DFT results

r²SCAN run on HfZn (space group Pm-3m) finished: theoretical density = 11.49 g/cm^3, energy relative to competing phases = 10 meV/atom, cohesive energy Ec = 4.15 eV per atom, density of states at the Fermi level = 0.23 per eV per atom
GGA-PBE run on ReGa2Ge (space group P21/c), no spin finished: theoretical density = 8.83 g/cm^3, cohesive energy Ec = 4.30 eV per atom
r2SCAN+rVV10 run on RbAu (space group Pm3̄m) finished: theoretical density = 7.17 g/cm^3, cohesive energy Ec = 2.56 eV per atom [measured: density = 6.78 g/cm³ (CsCl type)]
r²SCAN run on ZrSi2 (space group Cmcm) finished: theoretical density = 4.87 g/cm^3, energy relative to competing phases = -4 meV/atom, cohesive energy Ec = 5.67 eV per atom, density of states at the Fermi level = 0.21 per eV per atom [measured: density = 4880 kg/m³ (orthorhombic)]